Calculated properties

Compound, Space group, Theory, Bulk modulus [GPa], experiment
Li2CdSiO4, I-42m, r2SCAN meta-GGA, 89, -
Ti2PtAl3, R-3m, HSE06 hybrid DFT, 152, -
hilgardite-type Sr2B5O9Cl, -, r2SCAN meta-GGA, 74, -
P2S3, Pmn21, r²SCAN+rVV10, 18, -
Zn3SSeTe, Imm2, MACE-MPA-0 (machine-learned potential), 52, -
ScMgPd4Sn2, R-3m, r2SCAN meta-GGA, 130, -
Dy2RhSi3, P63/mmc, r2SCAN meta-GGA, 115, -
Sc2Co4GaGe3, P-4m2, r2SCAN meta-GGA, 138, -
ScAgSn, P63mc, r2SCAN meta-GGA, 84, -
Y3AlO6, Cmc21, r2SCAN meta-GGA, 152, -
bismuthinite (Bi2S3), Pnma, "vdW-DF-cx, under hydrostatic pressure", 40, bulk modulus 36.6 GPa
TiTaS, Pmm2, r2SCAN meta-GGA, 112, -
ScCr6Ge6, Amm2, r2SCAN meta-GGA, 90, -
Ti4SnSiN2, P-6m2, r2SCAN meta-GGA, 171, -
SrLa2Au3, Cmmm, r2SCAN meta-GGA, 61, -
Ti3GeO8, Cmmm, r²SCAN+rVV10, 245, -
BaP3, C2/m, r²SCAN+rVV10, 48, -
BaZr4Te8, R-3m, r²SCAN+rVV10, 28, -
Ba3Bi4, Fdd2, r²SCAN+rVV10, 28, -
Ta5Ru6Ni, Immm, DFT (PBEsol), 266, -
C14H12CoN4O2, C2/c, r²SCAN+rVV10, 15, -
La4GeAsTe2, P2/m, r²SCAN+rVV10, 62, -
ZrPd2Sb, P63/mmc, DFT (PBEsol), 156, -
BaPdInGe2, I4mm, r2SCAN meta-GGA, 68, -